Calculations on FeLiP (P4/nmm, no. 129) with r²SCAN+rVV10 yield a volume of the conventional unit cell (Z = 2) of 82.80 Å³. Calculations on Ga₂ScZr₆C₃ (C2/m, no. 12) with r²SCAN+D3(BJ)-ATM yield a volume of the conventional unit cell of 413.7 Å³ and a number of atoms in the cell of 24.